Calculated properties

hybrid DFT (HSE06) run on LuGaN₂ (space group Pna2₁) finished: volume of the unit cell = 221.0 Å³, number of atoms in the cell = 16
r2SCAN+D3(BJ) run on ZrSnS₂Te₂ (space group P3m1) finished: unit-cell volume (6 atoms) = 163.9 Å³
DFT (r2SCAN) run on V₂Ni₉Al (space group P4/mmm) finished: volume of the unit cell = 130.8 Å³, number of formula units Z = 1
DFT (PBEsol) run on NiPd₂Sn₄ (space group Cm) finished: cell volume (Z = 2) = 270.9 Å³
PET-OMAD-S (machine-learned potential) run on SnZnTe₂ (space group I4/mcm) finished: cell volume V (16 atoms) = 410.4 Å³, volume per atom = 25.65 Å³
DFT (PBEsol) run on VFe₅Al₄ (space group P4/mmm) finished: cell volume = 114.3 Å³, number of atoms in the cell = 10
DFT (PBEsol) run on YInAl₂O₆ (space group Cm) finished: unit cell volume = 225.3 Å³, number of atoms in the cell = 20, volume per atom = 11.26 Å³
DFT (PBE) run on Cd₂Zn₂PbGeO₈ (space group Pmm2) finished: volume of the unit cell (14 atoms) = 183.7 Å³
r2SCAN+U run on Mo₃O₈ (space group P2₁) finished: conventional cell volume (Z = 4) = 734.8 Å³
rev-vdW-DF2 run on CuBS₂ (space group Amm2) finished: unit cell volume = 125.7 Å³, number of formula units Z = 2, volume per atom = 15.72 Å³
r2SCAN+rVV10 run on RaSc₂Se₄ (space group Pnma) finished: cell volume V (28 atoms) = 737.5 Å³
EAM (force field) run on TiMo₅ (space group P1̄) finished: unit cell volume (6 atoms) = 95.46 Å³